{"compound": "CoBaSe₂O₈", "space_group": "C2/m", "method": "PET-OMat-S (machine-learned potential)", "Hill shear modulus [GPa]": 22.90, "E_VRH [GPa]": 58.26, "highest zone-center phonon frequency of the computed cell [1/cm]": 862.7, "ν_VRH": 0.272, "longitudinal sound speed in the polycrystalline material [km/s]": 4.187, "polycrystalline shear wave velocity [km/s]": 2.344}
{"compound": "CaCuTeF", "space_group": "P4/nmm", "system": "-1.5% biaxial strain in the (001) plane", "method": "SevenNet-0 (machine-learned potential)", "remark": "without LO-TO splitting", "highest optical phonon frequency at Γ [1/cm]": 273}